Calculated properties

IrAu₂Zn₈ [#71] was studied in r²SCAN, where its imaginary dielectric function ε_2 (interband only) at 3 eV equals 14 and its imaginary dielectric function ε_2 (interband only) at 5 eV equals 6.2.
Sc₃AuN [#221] was studied in r²SCAN, where its imaginary dielectric function ε_2 (interband only) at 3 eV equals 5.4 and its imaginary dielectric function ε_2 (interband only) at 5 eV equals 8.4.
Within r²SCAN, Ta3Ru5B2 [P4/mbm] is found to have an imaginary dielectric function ε_2 (interband only) at 0.5 eV of 3.2, an imaginary dielectric function ε_2 (interband only) at 0.75 eV of 4.5, an imaginary dielectric function ε_2 (interband only) at 1 eV of 9.1, an imaginary dielectric function ε_2 (interband only) at 1.25 eV of 17, an imaginary dielectric function ε_2 (interband only) at 1.5 eV of 20 and an imaginary dielectric function ε_2 (interband only) at 2 eV of 25.
Within r²SCAN+rVV10, CuSbSe₃ [#36] is found to have an imaginary dielectric function ε_2 (interband only) at 0.5 eV of 44, an imaginary dielectric function ε_2 (interband only) at 0.75 eV of 28, an imaginary dielectric function ε_2 (interband only) at 1 eV of 21, an imaginary dielectric function ε_2 (interband only) at 1.25 eV of 14, an imaginary dielectric function ε_2 (interband only) at 1.5 eV of 10 and an imaginary dielectric function ε_2 (interband only) at 2 eV of 7.3.
ZrNi₄Ga₃ [#166] was studied in r²SCAN, where its imaginary dielectric function ε_2 (interband only) at 3 eV equals 9.1 and its imaginary dielectric function ε_2 (interband only) at 5 eV equals 8.6.
Zr₆MoIr₅ [#65] was studied in r²SCAN, where its imaginary dielectric function ε_2 (interband only) at 3 eV equals 18 and its imaginary dielectric function ε_2 (interband only) at 5 eV equals 13.
Within r²SCAN, Mg₂Ga₄Ge [#139] is found to have an imaginary dielectric function ε_2 (interband only) at 0.5 eV of 57, an imaginary dielectric function ε_2 (interband only) at 0.75 eV of 45, an imaginary dielectric function ε_2 (interband only) at 1 eV of 47, an imaginary dielectric function ε_2 (interband only) at 1.25 eV of 49, an imaginary dielectric function ε_2 (interband only) at 1.5 eV of 41 and an imaginary dielectric function ε_2 (interband only) at 2 eV of 41.
Within r²SCAN, AgAuZn₆ [#187] is found to have an imaginary dielectric function ε_2 (interband only) at 0.5 eV of 50, an imaginary dielectric function ε_2 (interband only) at 0.75 eV of 17, an imaginary dielectric function ε_2 (interband only) at 1 eV of 12, an imaginary dielectric function ε_2 (interband only) at 1.25 eV of 8.4, an imaginary dielectric function ε_2 (interband only) at 1.5 eV of 7.1 and an imaginary dielectric function ε_2 (interband only) at 2 eV of 28.
Within r²SCAN, La₂Pd₃PtSn₂ [#156] is found to have an imaginary dielectric function ε_2 (interband only) at 3 eV of 11 and an imaginary dielectric function ε_2 (interband only) at 5 eV of 8.5.
Within r²SCAN, Sc₅Pd₆In [#71] is found to have an imaginary dielectric function ε_2 (interband only) at 3 eV of 6.1 and an imaginary dielectric function ε_2 (interband only) at 5 eV of 13.
Within r²SCAN, Ti₃Ni₇ [#12] is found to have an imaginary dielectric function ε_2 (interband only) at 3 eV of 25 and an imaginary dielectric function ε_2 (interband only) at 5 eV of 7.8.
hcp iridium was studied in r²SCAN, where its imaginary dielectric function ε_2 (interband only) at 3 eV equals 23 and its imaginary dielectric function ε_2 (interband only) at 5 eV equals 7.6.